Computed values

## MnSnO₄ (I4̄m2)
r2SCAN+U results
density of states at the Fermi level with spin-orbit coupling: 0.017 per eV per atom

## YZrCu (Cmcm)
r2SCAN results
plasma energy ħω_p: 3.08 eV
square root of the mean-square Fermi velocity: 2.62 ×10⁵ m/s
ρλ: 15.3 ×10⁻¹⁶ Ω m²
ω_p,min: 2.83 eV
maximum plasma frequency: 3.26 eV
ρ × λ (best axis): 14.4 ×10⁻¹⁶ Ω m²

## LaZr₃N₄ (P6₃/mmc)
HSE06 results
calculated band gap: 0.00 eV

## NbPtSi (P6̄2m)
r2SCAN results
density of states at the Fermi level with spin-orbit coupling: 0.62 per eV per atom
atomisation energy per atom including spin-orbit effects: 6.19 eV/atom

## Tl₅Sn₃Br₁₂ (P6̄2m)
r2SCAN+rVV10 results
shear modulus μ: 5.9 GPa
Young's modulus: 16.1 GPa
Poisson coefficient: 0.36
crystallographic density D_x: 5.72 g/cm3
bulk modulus of elasticity: 19.8 GPa
universal anisotropy index A^U: 0.02

## ScIn2S4 (Imma), +4.5% shear strain between [100] and [001]
r2SCAN results
electronic density of states near the Fermi level (within about 0.4 eV): 0.401 states/eV per atom
strain-induced change in total energy: 4.128 meV atom⁻¹
stress in shear: 1.250 GPa

## Na₄CoAuO₅ (Cmcm)
r2SCAN+U results
Curie–Weiss temperature: -14 K

## ZnCm₂(SO₄)₂(TeO₃)₂ (P1̄)
r2SCAN results
average electron effective mass: 8.20 mₑ

## Zr2Te3 (C2/m)
r2SCAN+rVV10 results
imaginary part of the dielectric constant due to interband transitions at 0.5 eV: 26
imaginary part of the dielectric constant due to interband transitions at 0.75 eV: 28
imaginary part of the dielectric constant due to interband transitions at 1 eV: 18
imaginary part of the dielectric constant due to interband transitions at 1.25 eV: 9.8
imaginary part of the dielectric constant due to interband transitions at 1.5 eV: 8.6
imaginary part of the dielectric constant due to interband transitions at 2 eV: 7.8

## LaNiIn₂ (Cmcm)
r2SCAN results
compression modulus: 72 GPa

## Zr2Pd9In (I4mm)
r2SCAN results
ρ × λ (worst axis): 36.2 ×10⁻¹⁶ Ω m²

## GaAl₂As₃ (Immm)
rSCAN results
electronic density of states near the Fermi level (within about 0.2 eV): 0.450 states/eV per atom

## Ra2Pb3O8 (C2/m)
r2SCAN shifted to the HSE06 gap results
refractive index along the a axis at 589 nm: 2.11
refractive index along the b axis at 589 nm: 2.17
refractive index at 589 nm normal to the ab plane: 2.17

## Ag₄PdF₇ (P1)
r2SCAN results
shear modulus μ: 10.0 GPa
Young's modulus: 28.6 GPa
Poisson coefficient: 0.43
crystallographic density D_x: 6.48 g/cm3
bulk modulus of elasticity: 62.7 GPa
universal anisotropy index A^U: 2.8

## bilayer with MoS₂ on top of MoTe₂
r2SCAN+rVV10 results
adhesion energy: 17.5 meV/Å^2
interlayer distance: 3.63 Å
interface dipole barrier: 0.105 eV

## Eu6Pt2Au (P-31m)
r2SCAN results
calculated band gap: 0.00 eV